r²SCAN with HSE06 band edges run on Wadsley–Roth Nb9O25P (space group I-4), interstitial O (remark: By its imaginary polar vibration the perfect crystal would distort at 0 K, and these numbers are for the undistorted form) finished: unpaired electron count at charge +2 = 0.00, unpaired electron count at charge +1 = 1, unpaired electron count at charge 0 = 0.00, unpaired electron count at charge -2 = 0.00
r²SCAN+rVV10 run on film of orthorhombic Na2PtO2(011) on 4H SiC(10-10) finished: work of separation per unit area = 1.86 J/m², minimum distance across the interface d_min = 1.70 Å, interface dipole (ID) = -2.48 eV
DFT (r2SCAN) run on Ga2HfGe (space group I4/mmm) finished: Hf-site Vzz = -0.83 ×10²¹ V/m², Hf-site field-gradient asymmetry parameter = 0.00, magnitude of the Hf quadrupole coupling constant = 67.2 MHz, highest Hf NQR frequency = 14.4 MHz, Ga-site Vzz = 0.00 ×10²¹ V/m², Ge-site Vzz = 20.6 ×10²¹ V/m²
DFT-PBEsol run on BiAgSr (space group I4_1md), pressurized to 2 GPa finished: lowest Γ-point phonon frequency excluding acoustic modes (imaginary reported as negative) = 21.35 cm^-1
r²SCAN+rVV10 run on PtLi3NaO4 (space group P1), ordered, space group Cm, 54% unlike pairs finished: mean density of states in a window of roughly ±0.4 eV centred on EF = 0.596 states/eV per atom, configurational energy relative to the ordered Cm structure containing 58% unlike pairs = 47.33 meV atom⁻¹
DFT (r2SCAN) run on ordered Ta0.25Nb0.75As0.25P0.75 (space group Cm) finished: mean density of states in a window of roughly ±0.2 eV centred on EF = 0.122 states/eV per atom
r²SCAN+rVV10 run on ClF8As (space group C2/c) finished: stiffness coefficient c11 = 24.7 GPa, stiffness coefficient c12 = 4.8 GPa, stiffness coefficient c13 = 15.6 GPa, stiffness coefficient c22 = 29.8 GPa, stiffness coefficient c23 = 7.5 GPa, stiffness coefficient c33 = 21.6 GPa
DFT (r2SCAN) run on Nb2YK2CsO8 (space group P-3m1) finished: volume per atom = 18.4 A^3/atom
DFT (r2SCAN) run on Ca4FeO5 (space group I4/m), (001) surface, 9.4 Å film finished: magnetization M = 0.40 Bohr magnetons per atom
DFT (r2SCAN) run on Au4AgCu3Hf4Mg4 (space group P-43m) finished: volume per atom = 17.3 A^3/atom
DFT (r2SCAN) run on Pd3AuSn2 (space group Pmc21) finished: real part of the relative permittivity at 633 nm = -6.4, Im(ε) at 633 nm = 14
r²SCAN+rVV10 and r²SCAN run on In2BF5 (space group Cm) finished: position of the strongest infrared absorption band = 1085 cm^-1, integrated molar absorption coefficient of the strongest IR band = 912 km/mol, total infrared intensity = 3529 km/mol, highest polar LO phonon frequency = 1150 cm^-1
r²SCAN+rVV10 run on Ba2Sb2As (space group Immm) finished: magnitude of the Sb quadrupole coupling constant = 520 MHz, highest Sb NQR frequency = 145 MHz, As-site Vzz = -37.0 ×10²¹ V/m², As-site field-gradient asymmetry parameter = 0.45, magnitude of the As quadrupole coupling constant = 278 MHz, highest As NQR frequency = 144 MHz
r²SCAN+rVV10 shifted to the HSE06 gap run on alpha-Bi4P6Se18 finished: n(589 nm, E ⊥ ab) = 3.40, b-axis refractive index at 589 nm = 3.69, refractive index at 589 nm for light polarized along a = 3.78
r²SCAN+rVV10 run on ordered Ba2AuAs0.5P0.5 (space group P2/m), at T = 300 K finished: cutoff frequency for 50% of the phonon heat transport = 31 cm^-1, cutoff frequency for 90% of the phonon heat transport = 73 cm^-1
DFT (r2SCAN) run on MgTm2Ge2 (space group P4/mbm) finished: CIELAB lightness L* = 75, a* (CIELAB colour) = -2, b* = 1, CIELAB chroma C* = 2
DFT (r2SCAN) run on Sn2Cu9Ca (space group P4/mbm) finished: plasma frequency = 3.63 eV, Fermi-surface rms average of vF = 4.78 ×10⁵ m/s, λ × ρ0 = 19.6 ×10⁻¹⁶ Ω m², lowest plasma frequency ωp = 3.22 eV, largest principal plasma frequency = 4.34 eV, ρλ along the most favorable axis = 14.6 ×10⁻¹⁶ Ω m²
HSE06 with spin–orbit coupling run on AuYBaSe3 (space group Cmcm) finished: Seebeck coefficient S (undoped, DOS scattering, 900 K) = 244 uV/K
r²SCAN+U run on FeTi4Ge2TaO16 (space group C2/m) finished: volume per atom = 10.3 A^3/atom
DFT (r2SCAN) run on Rh5YP2 (space group Immm) finished: imaginary part of the dielectric constant due to interband transitions at 0.5 eV = 47, imaginary part of the dielectric constant due to interband transitions at 0.75 eV = 38, imaginary part of the dielectric constant due to interband transitions at 1 eV = 38, imaginary part of the dielectric constant due to interband transitions at 1.25 eV = 38, imaginary part of the dielectric constant due to interband transitions at 1.5 eV = 36, imaginary part of the dielectric constant due to interband transitions at 2 eV = 22
r²SCAN+D3(BJ)-ATM run on BeO2 (space group Pa-3) finished: total (electronic + ionic) dielectric constant = 14.8
hybrid DFT (HSE06) run on TiMnCu2S2Se2 (space group Fmm2) (remark: not the ground state) finished: computed VBM–CBM gap = 1.57 eV
r²SCAN+U shifted to the HSE06 gap run on VNaO2 (space group C2/m) finished: refractive index in the long-wavelength limit = 2.01, high-frequency dielectric constant ε∞ = 4.03, n(589 nm) = 2.11, Δn (long-wavelength limit) = 0.364, birefringence at 589 nm = 0.527, direct absorption onset at α = 1 μm⁻¹ = 3.03 eV
WC run on CaBiS2Br (space group C2/m) finished: hole effective mass (harmonic mean over directions) = 1.911 m_0